First-principles data

According to r²SCAN, Ca1 Ir2 P2 (P3221, trigonal) (at 600 K) has a wavenumber below which modes carry 50% of the heat in a polycrystal with 100 nm grains of 57 1/cm and a wavenumber below which modes carry 90% of the heat in a polycrystal with 100 nm grains of 114 1/cm.
According to r²SCAN with HSE06 band edges, the point defect Nd_Sr in tristrontium tungstate (Sr3WO6) (R-3, rhombohedral) (in the growth that favours it most) (remark: further charges may be stable) has a defect formation energy with E_F halfway between the VBM and CBM of -0.85 eV.